When BiSnY4N [#63] is calculated with r2SCAN+rVV10, the electrons per atom (filled shells, Bi 6s) is 1.6, the band centre from the Fermi level (filled shells, Bi 6s) is -11.72 eV, the electrons per atom (filled shells, Bi 6p) is 3.8, the band centre from the Fermi level (filled shells, Bi 6p) is -3.27 eV, the electrons per atom (filled shells, N 2p) is 4.1 and the band centre from the Fermi level (filled shells, N 2p) is -4.01 eV.
We ran r2SCAN on AlZnLaGe2 [#156] and found that its electrons per atom (filled shells, Al 3p) is 1.9, its band centre from the Fermi level (filled shells, Al 3p) is -4.41 eV, its electrons per atom (filled shells, Ge 4s) is 1.3, its band centre from the Fermi level (filled shells, Ge 4s) is -8.78 eV, its electrons per atom (filled shells, Ge 4p) is 3.3 and its band centre from the Fermi level (filled shells, Ge 4p) is -2.67 eV.
We ran r2SCAN on Mg3Zn3In8 [Immm] and found that its electrons per atom (filled shells, Zn 3d) is 10, its band centre from the Fermi level (filled shells, Zn 3d) is -7.86 eV, its electrons per atom (filled shells, In 5s) is 1.3, its band centre from the Fermi level (filled shells, In 5s) is -5.33 eV, its electrons per atom (filled shells, In 5p) is 2.4 and its band centre from the Fermi level (filled shells, In 5p) is -3.22 eV.
When GaZr4Ge7 [#119] is calculated with r2SCAN, the electrons per atom (filled shells, Zr 4d) is 3.2, the band centre from the Fermi level (filled shells, Zr 4d) is -2.58 eV, the electrons per atom (filled shells, Ga 4s) is 1.1, the band centre from the Fermi level (filled shells, Ga 4s) is -6.42 eV, the electrons per atom (filled shells, Ga 4p) is 2.1 and the band centre from the Fermi level (filled shells, Ga 4p) is -3.69 eV.